Calculated properties

According to PBEsol, monoclinic Sc3B5As4P4 (Pm, monoclinic) has a unit cell volume (16 atoms) of 250.0 Å³.
At the SevenNet-0 (machine-learned potential) level, cubic Sc4NO3 (Pm-3m, cubic) shows a volume of the conventional unit cell of 90.34 Å³ and a number of atoms in the cell of 8.